Calculated properties

Crystal & Space group & Case & Theory & Remark & Result \\
\hline
FeRh2IrO8 & Cmmm & - & r2SCAN+U & - & calculated E$_g$ 0.00 eV \\
Sc6Ru5 & Immm & - & r2SCAN meta-GGA & - & K$_0$ 122 GPa \\
Y2OS2 & P21/c & Mg on Y's site, site 4e at 0.08 0.14 0.32 & r2SCAN with HSE06 band edges & further charges may be stable & transition level ε(0/-1) measured from the VBM 0.45 eV; transition level ε(0/-1) measured down from the CBM 3.14 eV \\
Zn$_3$Te$_2$O & Cmc2$_1$, no. 36 & - & r2SCAN meta-GGA & - & CBM effective mass 0.13 mₑ \\